Computed values

Within HSE06 hybrid DFT, the (001) surface of Ca2RhN2 in I4/mmm (18.4 Å film) is found to have a calculated electronic band gap of 0.0 eV. Within r2SCAN meta-GGA, scheelite-type strontium molybdate(VI) in #88 is found to have an in-plane (ab) hole effective mass of 2.6 m_e and a hole mass parallel to the c-axis of 12 m_e. Within r2SCAN meta-GGA, YPtZn₃ in #63 is found to have an yttrium electric field gradient (V_zz) of 8.49 ×10²¹ V/m² and an EFG asymmetry parameter η at the Y site of 0.02. Within r2SCAN+rVV10, C₄H₁₂Cl₉NW₃ in #164 is found to have a magnitude of the W spin magnetic moment with spin-orbit coupling of 0.60 μB. Heusler Ru₂MnSi was studied in r2SCAN meta-GGA, where its vibrational free energy at 50 K equals 43 meV atom⁻¹, its vibrational free energy at 100 K equals 41 meV atom⁻¹, its vibrational free energy at 200 K equals 30 meV atom⁻¹, its vibrational free energy at 298 K equals 8 meV atom⁻¹, its vibrational free energy at 600 K equals -98 meV atom⁻¹ and its vibrational free energy at 1000 K equals -298 meV atom⁻¹. Within r2SCAN meta-GGA, BaSr4Mg5 in P4/mmm is found to have an unscreened free-carrier plasma energy ħω_p of 3.93 eV, a smallest principal Drude plasma energy ħω_p of 3.52 eV, a lowest bulk plasmon energy of 8.02 eV, a −ε_1/ε_2 at 633 nm of 0.30, a solar-weighted absorptance of an optically thick sample of 36 % and a light transmittance τ_v of a 10 nm layer of 37 %. Within r2SCAN meta-GGA, Nb₂Co₂Ga in #71 is found to have an atomic volume of 14 A^3/atom. ordered In₀.₇₅Ga₀.₂₅Sb in #215 was studied in HSE06 hybrid DFT, where its calculated electronic band gap equals 0.4 eV. Within HSE06 hybrid DFT, CsMgSbTe₃ in #36 is found to have a calculated electronic band gap of 1.0 eV. Na4Au3Al in I4/mcm was studied in r2SCAN meta-GGA, where its density ρ equals 6.75 g/cc, its signed distance to the hull of all other phases (positive above) equals 8 meV atom⁻¹, its E_coh equals 2.62 eV atom⁻¹ and its density of states at the Fermi level equals 0.27 per eV per atom. Within r2SCAN with HSE06 band edges, Mg vacancy in Mg2HgCdS4 in I-42m (in the growth that favours it most) (remark: further charges may be stable) is found to have a formation energy ΔE_f with the Fermi level at the center of the bandgap of 2.14 eV. V2MoIr in P4/mmm was studied in r2SCAN meta-GGA, where its nearest-neighbour V–Ir distance equals 2.63 Å and its nearest-neighbour V–Mo distance equals 2.63 Å. Within r2SCAN meta-GGA, AgGa₆ in #123 is found to have a NN Ga–Ga separation of 2.74 Å and a nearest-neighbour Ag–Ga distance of 2.81 Å. Ti₄BN₂ (130) in #63 was studied in the study of adsorption in HSE06+D4 (starting from r2SCAN's structures), where its ΔE_Cl* (HSE06+D4) equals -3.19 eV. Within r2SCAN meta-GGA, the V_Ba⁰ defect in BaZn₂Al in #160 (32-atom cell) is found to have a mean outward relaxation of the nearest neighbours around the defect of -0.018 Å and a greatest distance moved by any host atom of 1.128 Å. Within r2SCAN+rVV10, RbTmSiSe4 in P21/m is found to have an energy separation between the two highest valence bands of 0.32 eV. Within r2SCAN+U, MgMnSnF₆ in #149 is found to have an average spin moment per Mn atom including induced moments of 5 μB. Within r2SCAN meta-GGA, Sc₃ZrAu₄ (211) in #229 is found to have an E_surf of 1.4 J/m^2. Ti₂MoPt in #225 was studied in DFT-LDA, where its enthalpy of formation equals -0.7 eV atom⁻¹. Within r2SCAN meta-GGA, YCu₂ScO₂Se₂ in #99 (remark: signs depend on the cell's orientation) is found to have an electro-optical coefficient r51 of 5.60 pm/V, an electro-optical coefficient r13 of 2.02 pm/V and an electro-optical coefficient r33 of 0.02 pm/V. Within DFT (PBEsol), YRh2Zn4 in P42/mnm is found to have a K_0 of 124 GPa. scandium digermanide (ScGe₂) in #63 was studied in r2SCAN meta-GGA, where its spectral width of the hyperbolic region equals 0.00 eV, its C* value in CIELAB colour space equals 4, its L* value equals 78, its a* equals 4, its colour coordinate b* equals 1 and its lowest of the three principal plasma energies equals 4.25 eV. Within HSE06 hybrid DFT, CaMnSn (100) in #129 (terminated by half a layer of CaMnSn over CaMnSn, from the bulk band edges) is found to have a conduction band minimum below the vacuum level of 3.5 eV. Zr₄C₂P in #63 was studied in r2SCAN meta-GGA, where its 450 nm reflectance equals 41 %, its 550 nm reflectance equals 40 %, its 633 nm reflectance equals 44 % and its 650 nm reflectance equals 45 %.